r²SCAN gives Sr2FeMoO6 [I4/m] a magnetic moment of 4.0 μB per formula unit.
r²SCAN gives Tb3Al [#221] (remark: 4f moments left out; the magnetic order is undecided) a magnetic moment per formula unit of 0.7 μB.
r²SCAN gives Bi2CrInO6 [#146] (remark: another spin order may be lower) a magnetic moment of 3.0 μB per formula unit.
r²SCAN gives Sc2GeTe3Se [#160] a magnetic moment per formula unit of 0.00 μB.
GGA-PBE predicts that ScRh2Sn [#225] has a total spin moment of 0.00 μB per formula unit.
BEEF-vdW predicts that Fe5Zn4Si [#123] (remark: another spin order may be lower) has a magnetic moment of 8.92 μB/formula unit.
GGA-PBE predicts that Ce2B7C [#26] has a total magnetization of 0.00 μB per formula unit.
r²SCAN+rVV10 predicts that NaTe3 [P-3c1] has a total magnetic moment of 0.00 μB/formula unit.
r²SCAN predicts that Li2CuAs [#194] has a total spin moment per formula unit of 0.00 μB.
r²SCAN+rVV10 predicts that AsSe [#14] has a total magnetization of 0.00 μB per formula unit.
HSEsol gives Mg8Zn7GeSi16As32 [I-4] a magnetic moment of 0.00 μB per formula unit.
r²SCAN+rVV10 gives RhOSe [Pnma] a magnetic moment per formula unit of 0.00 μB.